DFT results

Crystal	Symmetry	Functional	Result
Li2TiS3	C2/m	r²SCAN+rVV10	conventional cell volume 388.3 Å³; number of formula units Z 4
Pd3Bi	Pmma	r²SCAN	conventional cell volume (Z = 4) 276.5 Å³
InGa15N16	P3m1	r²SCANh	conventional cell volume 368.6 Å³; number of formula units Z 1; volume per atom 11.52 Å³
cubic Rb₂HgAsBr₆	Fm3̄m	r²SCAN	conventional cell volume 1364 Å³; number of formula units Z 4
rhombohedral Hf₃S₃Se₂Te	R3	PET-OMAD-S+D3(BJ) (machine-learned potential)	conventional cell volume (hexagonal axes, 27 atoms) 598.9 Å³
CdAg	Pm-3m	PET-OMat-S (machine-learned potential)	conventional cell volume (2 atoms) 39.04 Å³
cubic MoCo₄Pt	F4̄3m	EAM (force field)	conventional cell volume (24 atoms) 302.0 Å³
Ba3CaNp2O9	C2	r²SCAN+U	conventional cell volume (30 atoms) 496.8 Å³; volume per atom 16.56 Å³
cubic CaPd₃S₄	Pm3̄n	r²SCAN	conventional cell volume (Z = 2) 295.7 Å³; volume per atom 18.48 Å³
InN	P-6m2	PET-OMAD-S (machine-learned potential)	conventional cell volume 26.13 Å³; number of formula units Z 1
W4GeSi7	Pm	GGA-PBE	conventional cell volume 166.7 Å³; number of atoms in the cell 12
tetragonal CaAgBi₂	P4/mmm	r²SCAN+rVV10	conventional cell volume (Z = 1) 105.8 Å³